Computed values

[r2SCAN] rhombohedral RbAgF₂ (R3̄m): cell volume (hexagonal axes) = 296.6 Å³, number of atoms in the cell = 12
[r2SCAN] ZrNbSi2 (P-1): cell volume (Z = 9) = 596.2 Å³
[r2SCAN] MgCd3Zn2Se6 (Cm): cell volume (Z = 2) = 632.0 Å³
[PBE] monoclinic LiGeSiN₃ (Cm): cell volume = 255.6 Å³, number of atoms in the cell = 24
[r²SCAN+U] tetragonal TlFeO₂ (I4̄2d): cell volume = 265.1 Å³, number of formula units Z = 4, volume per atom = 16.57 Å³
[PBEsol] rhombohedral LaCuO₃: cell volume (hexagonal axes) = 341.7 Å³, number of formula units Z = 6
[PET-OMat-S (machine-learned potential)] rhombohedral Co₃GeSnS₂ (R3̄m): cell volume (hexagonal axes, 21 atoms) = 311.1 Å³
[PBEsol] orthorhombic LaAu₂ (Imma): cell volume = 274.6 Å³, number of atoms in the cell = 12